First-principles data

At the r2SCAN level, Ba2PrRuO6 (C2/m) (remark: 4f levels left out) shows an energy above hull (E_hull) of 0.0 meV atom⁻¹, a calculated density of 6.53 g cm⁻³ and a non-4f contribution to the total magnetic moment of 0.00 μB per formula unit.

At the r²SCAN+rVV10 level, KLaUS4 (Imma) shows an energy above hull (E_hull) of 121 meV atom⁻¹, an E_coh per atom of 5.31 eV/atom, a calculated density of 4.11 g cm⁻³ and a formation energy with SOC of -1.955 eV/atom.

According to r²SCAN+rVV10, LaPmBr5 (P21/m, #11) (remark: 4f levels left out) has an energy above hull (E_hull) of 1 meV atom⁻¹, a calculated density of 5.25 g cm⁻³ and a non-4f contribution to the total magnetic moment of 0.00 μB per formula unit.

According to r²SCAN+rVV10, Rb3CmBr6 (P21/c) has an energy above hull (E_hull) of 30 meV atom⁻¹, an E_coh per atom of 3.59 eV/atom, a calculated density of 4.24 g cm⁻³, a M_tot of 7 μB per formula unit and a formation energy with SOC of -2.023 eV/atom.

At the r²SCAN+U level, Rb2Pu3O8(SeO3)2 (P-1, #2) shows an energy above hull (E_hull) of 42 meV atom⁻¹ and a calculated density of 5.66 g cm⁻³.

At the r2SCAN level, Na4Sm3TmS8 (R-3m, #166) shows an energy above hull (E_hull) of 4 meV atom⁻¹ and a calculated density of 4.32 g cm⁻³.

At the r²SCAN+rVV10 level, Ba2MgUS6 (P21/c, #14) shows an energy above hull (E_hull) of 0.0 meV atom⁻¹, an E_coh per atom of 5.01 eV/atom, a calculated density of 4.81 g cm⁻³ and a formation energy with SOC of -1.950 eV/atom.

According to r2SCAN, La4InGa (C2/m) has an energy above hull (E_hull) of 49 meV atom⁻¹, an E_coh per atom of 3.94 eV/atom and a calculated density of 6.64 g cm⁻³.

At the r²SCAN+U level, NaTiO2 (C2/m, #12) shows an energy above hull (E_hull) of 0.0 meV atom⁻¹ and a calculated density of 3.87 g cm⁻³.

At the r²SCAN+rVV10 level, C10H16N4O8P2 (P-1, #2) shows an energy above hull (E_hull) of 142 meV atom⁻¹, an E_coh per atom of 4.79 eV/atom and a calculated density of 1.78 g cm⁻³.

According to r²SCAN+U, CuFeCrO4 (P4122, #91) has an energy above hull (E_hull) of 39 meV atom⁻¹ and a calculated density of 5.39 g cm⁻³.

According to r2SCAN, Hf2CoRhAs2 (Pm, #6) has an energy above hull (E_hull) of 16 meV atom⁻¹, an E_coh per atom of 5.70 eV/atom, a calculated density of 10.74 g cm⁻³ and a formation energy with SOC of -0.928 eV/atom.

At the r²SCAN+rVV10 level, Tl(H2)(SH) (Pmc21, #26) shows an energy above hull (E_hull) of 39 meV atom⁻¹, an E_coh per atom of 2.63 eV/atom, a calculated density of 4.15 g cm⁻³ and a formation energy with SOC of -0.117 eV/atom.

According to r²SCAN+rVV10, C44H32O2P2 (C2) has an energy above hull (E_hull) of 193 meV atom⁻¹, an E_coh per atom of 5.35 eV/atom and a calculated density of 1.33 g cm⁻³.

At the r2SCAN level, Rb3LiPu2O9 (P-3m1, #164) shows an energy above hull (E_hull) of 58 meV atom⁻¹, an E_coh per atom of 4.67 eV/atom, a calculated density of 6.43 g cm⁻³ and a formation energy with SOC of -2.354 eV/atom.

At the r²SCAN+U level, Mg2CoTa2O8 (C2/c, #15) shows an energy above hull (E_hull) of 17 meV atom⁻¹, a calculated density of 6.87 g cm⁻³ and a formation energy with SOC of -2.891 eV/atom.

According to r²SCAN+rVV10, TiP2O6F2 (P-3m1) has an energy above hull (E_hull) of 0.0 meV atom⁻¹, an E_coh per atom of 5.63 eV/atom and a calculated density of 2.95 g cm⁻³.

At the r²SCAN+rVV10 level, SbHSF10 (P21/c, #14) shows an energy above hull (E_hull) of 0.0 meV atom⁻¹, an E_coh per atom of 3.44 eV/atom, a calculated density of 3.43 g cm⁻³ and a formation energy with SOC of -2.122 eV/atom.

At the r2SCAN level, Pu2P3N7 (P21212, #18) shows an energy above hull (E_hull) of 0.0 meV atom⁻¹, an E_coh per atom of 5.30 eV/atom, a calculated density of 7.83 g cm⁻³ and a formation energy with SOC of -1.108 eV/atom.

According to r2SCAN, Li4TiOsO6 (C2, #5) has an energy above hull (E_hull) of 41 meV atom⁻¹, an E_coh per atom of 5.26 eV/atom, a calculated density of 5.65 g cm⁻³ and a formation energy with SOC of -2.243 eV/atom.

According to r²SCAN+U, KV2(PO4)3 (Cc, #9) has an energy above hull (E_hull) of 0.0 meV atom⁻¹ and a calculated density of 3.08 g cm⁻³.

At the r2SCAN level, Sr6Lu2Al4O15 (C2, #5) shows an energy above hull (E_hull) of 0.0 meV atom⁻¹, an E_coh per atom of 6.18 eV/atom and a calculated density of 5.34 g cm⁻³.

At the r²SCAN+rVV10 level, CdGa2Br6 (C2/c, #15) shows an energy above hull (E_hull) of 38 meV atom⁻¹, an E_coh per atom of 2.68 eV/atom and a calculated density of 4.43 g cm⁻³.

According to r²SCAN+rVV10, LiSrPuSe3 (P21/m, #11) has an energy above hull (E_hull) of 49 meV atom⁻¹, an E_coh per atom of 4.47 eV/atom, a calculated density of 5.97 g cm⁻³ and a formation energy with SOC of -1.895 eV/atom.

According to r²SCAN+rVV10, Na2HgIn2Br6 (C2/m, #12) has an energy above hull (E_hull) of 79 meV atom⁻¹, an E_coh per atom of 2.64 eV/atom, a calculated density of 4.37 g cm⁻³ and a formation energy with SOC of -1.067 eV/atom.

According to r2SCAN, Sr2Cu2HfS5 (C2/m, #12) has an energy above hull (E_hull) of 0.0 meV atom⁻¹, an E_coh per atom of 4.88 eV/atom, a calculated density of 5.16 g cm⁻³ and a formation energy with SOC of -1.632 eV/atom.

According to r2SCAN, BiMg2GaO6 (R3, #146) has an energy above hull (E_hull) of 36 meV atom⁻¹, an E_coh per atom of 4.59 eV/atom, a calculated density of 6.43 g cm⁻³ and a formation energy with SOC of -1.984 eV/atom.

According to r2SCAN, SrHAsO4 (P2/c) has an energy above hull (E_hull) of 19 meV atom⁻¹, an E_coh per atom of 4.63 eV/atom and a calculated density of 4.32 g cm⁻³. Experimentally, SrHAsO4 (phase not stated) has a density of 4.035 g/cm³.

According to r²SCAN+rVV10, Cs3PaSn2S6 (C2/m, #12) has an energy above hull (E_hull) of 23 meV atom⁻¹, an E_coh per atom of 4.21 eV/atom, a calculated density of 4.86 g cm⁻³ and a formation energy with SOC of -1.332 eV/atom.

According to r2SCAN, Ba3CuSb2O9 (Cmc21, #36) has an energy above hull (E_hull) of 0.0 meV atom⁻¹, an E_coh per atom of 4.89 eV/atom, a calculated density of 6.79 g cm⁻³ and a formation energy with SOC of -2.172 eV/atom.

According to r²SCAN+rVV10, C8H13NO2 (P21, #4) has an energy above hull (E_hull) of 119 meV atom⁻¹, an E_coh per atom of 4.56 eV/atom and a calculated density of 1.30 g cm⁻³.

According to r²SCAN+U, Li3W(PO4)2 (C2/m) has an energy above hull (E_hull) of 31 meV atom⁻¹ and a calculated density of 4.63 g cm⁻³.